- GaAlB2N4 (space group Cm): r²SCAN lowest zone-centre optic mode frequency (negative when imaginary) 207.0 cm^-1
- SrSnI4 (space group C2/m): HSE calculated smallest valence-to-conduction band separation at the same k-point 3.15 eV, ρ_calc 4.05 g/cm³, ΔE vs. competing phases 0 meV/atom
- Pd6CuSb2 (space group C2/m): r²SCAN CIELAB lightness 77, a* 2, b* (CIELAB color) 5, CIELAB chroma C* 5
- ZnAlSb2 (space group I-42d): r2SCAN+rVV10 Im ε_inter at ħω = 0.5 eV 20, Im ε_inter at ħω = 0.75 eV 15, Im ε_inter at ħω = 1 eV 12, Im ε_inter at ħω = 1.25 eV 5.8, Im ε_inter at ħω = 1.5 eV 3.7, Im ε_inter at ħω = 2 eV 1.5